Compound, Symmetry, Case, Functional, Remark, Result
monoclinic AgZnInTe3, Cm, "point defect F_Te, 2a site (0.49, 0, 0.25), most favorable growth conditions for the defect", r2SCAN+rVV10 with HSE06 band edges, -, defect formation energy of the +1 charge state for EF at the valence band edge 1.18 eV; defect formation energy of the 0 charge state for EF at the valence band edge 1.93 eV; defect formation energy of the -1 charge state for EF at the valence band edge 2.22 eV
cubic Li4Al3Ge3O12Cl, P-43n, -, DFT (r2SCAN), -, NLO coefficient d_powder 0.45 pm/V; maximum SHG coefficient d for parallel pump and harmonic polarizations 0.62 pm/V; RI 1.583; Miller δ 0.132 pm/V
bilayer with SiH on top of ZrS2, -, -, r2SCAN+rVV10 with HSE06 band edges, "unreliable, as it has next to no gap", Ec(SiH) - Ec(ZrS2) 2.39 eV
YNi4Sb2, P42/mnm, -, DFT (r2SCAN), -, DOS at the Fermi level 0.65 per eV per atom
tetragonal AgCu2SbS4, I-42m, -, DFT (r2SCAN), -, interband imaginary permittivity ε″ at 0.5 eV 4.4; interband imaginary permittivity ε″ at 0.75 eV 5.9; interband imaginary permittivity ε″ at 1 eV 11; interband imaginary permittivity ε″ at 1.25 eV 11; interband imaginary permittivity ε″ at 1.5 eV 5.7; interband imaginary permittivity ε″ at 2 eV 4.9
S in place of Si at the interface of C49-TiSi2(131) on Si(111), -, 1.3×10¹⁴ per cm², hybrid DFT (HSE06), a lone dopant may differ; an idealized interface; the same calculation in r2SCAN failed its lab check, segregation energy from bulk Si -2.02 eV; E_interface − E_bulk(C49-TiSi2) of the dopant -1.81 eV; dopant-induced shift of the electron Schottky barrier 0.07 eV
Cs3La2ScSe6, C2/m, -, r2SCAN+rVV10, -, E_hull 23 meV per atom; E_coh per atom 4.60 eV atom⁻¹; ρ 4.96 g/cc
rhombohedral Li2PdTeO6, R3, -, DFT-LDA, -, theoretical widest band gap in the vicinity of the Fermi level 1.881 eV; theoretical energy of the lowest unoccupied state relative to the highest occupied state 1.881 eV
trigonal KNaUF6, P-3, -, r2SCAN+U shifted to the HSE06 gap, -, refractive index n (λ → ∞) 1.52; electronic contribution to the dielectric constant 2.30; RI at 589 nm 1.53; optical birefringence (λ → ∞) 0.018; Δn(589 nm) 0.019; Abbe number 72
monolayer HfSe2 on CoSi2(110), -, -, r2SCAN+rVV10, -, unrelaxed interfacial cleavage energy 0.553 J m⁻²; interlayer spacing at the contact 2.659 Å; WF of the contact 5.060 eV; vacuum level shift on adding the 2D layer -0.132 eV
Bi2MnTe4, R-3m, -, DFT-LDA, -, elastic modulus C33 55.9 GPa; elastic modulus C44 32.6 GPa; elastic modulus C66 25.5 GPa
cubic Mg3Pt3Ge4, Im-3m, -, "r2SCAN, from the optical spectrum", -, intraband plasma frequency 3.31 eV
rhombohedral CuCo2O4 (copper cobaltite), R3m, -, r2SCAN+U, -, nearest-neighbour Co–O distance 1.91 Å; nearest-neighbour Cu–O distance 1.92 Å
αII-vanadium oxyphosphate, -, 300 K, r2SCAN+rVV10, -, κ_lat 10 W m⁻¹ K⁻¹; lattice thermal conductivity without isotope scattering 10 W m⁻¹ K⁻¹; lattice thermal conductivity at a crystallite size of 100 nm 7.9 W m⁻¹ K⁻¹; phonon thermal diffusivity Dph 4.3 mm²/s; constant-volume heat capacity 2.34 MJ/(m³ K); heat-capacity-weighted mean anharmonic linewidth relative to frequency (%) 1.4
Lu on In2AsP(001), -, -, r2SCAN with HSE06 band edges, this method failed a lab check: a barrier's change between two contacts on one III–V crystal; this method failed a lab check: a barrier's change between two nitrides or other such compounds on Si or Ge, Schottky barrier height for electrons -0.272 eV; Schottky barrier height for holes 1.02 eV
GeBr2, P21/c, -, r2SCAN+rVV10, -, bulk modulus B 14 GPa